Formula	Symmetry	Case	Theory	Remark	Result
tetragonal Cs2GeF2Cl4	I4/mmm, no. 139	(001) in-plane biaxial strain of +3%	r2SCAN+D3(BJ)-ATM	-	mean electronic relative permittivity 2.385; long-wavelength refractive index (mean over directions) 1.544; birefringence (extraordinary less ordinary index) -0.058
trigonal MgGeSe2	P-3m1, no. 164	-	GGA-PBEsol	doubtful	mean electronic relative permittivity 13.87; mean lattice thermal conductivity at 300 K 1.870 W/(m K); lattice thermal conductivity across the c axis at 300 K 1.824 W/(m K); lattice thermal conductivity along the c axis at 300 K 1.963 W/(m K); mean lattice thermal conductivity at 300 K with a single isotope of each element 1.886 W/(m K); long-wavelength refractive index (mean over directions) 3.724